Task: estimate the r2SCAN+rVV10 shifted to the HSE06 gap result for Y6MnBr10 [P-1].
Answer: calculated onset–gap separation (E_onset − E_gap) 0.13 eV, direct absorption edge (α = 10 μm⁻¹) 1.62 eV, direct-transition absorption coefficient α(589 nm) 11 per μm and limiting efficiency of a 0.5-micrometre-thick solar cell based on the direct absorption spectrum 13.1 %

Task: estimate the r2SCAN shifted to the HSE06 gap result for Li2CaNiH8 [P-3m1].
Answer: calculated onset–gap separation (E_onset − E_gap) 2.18 eV, direct absorption edge (α = 10 μm⁻¹) 3.74 eV, direct-transition absorption coefficient α(589 nm) 0.00 per μm and limiting efficiency of a 0.5-micrometre-thick solar cell based on the direct absorption spectrum 0.8 %

Q: What does r2SCAN shifted to the HSE06 gap+SOC give for Y3BiS6 [P21/m]?
A: The calculated onset–gap separation (E_onset − E_gap) is 0.06 eV, the direct absorption edge (α = 10 μm⁻¹) is 2.54 eV, the direct-transition absorption coefficient α(589 nm) is 0.00 per μm and the limiting efficiency of a 0.5-micrometre-thick solar cell based on the direct absorption spectrum is 18.9 %.

Q: What does r2SCAN shifted to the HSE06 gap give for Cs3Na(O2)4 [I-42m]?
A: The calculated onset–gap separation (E_onset − E_gap) is 0.04 eV, the direct absorption edge (α = 10 μm⁻¹) is 7.13 eV, the direct-transition absorption coefficient α(589 nm) is 0.00 per μm and the limiting efficiency of a 0.5-micrometre-thick solar cell based on the direct absorption spectrum is 7.9 %.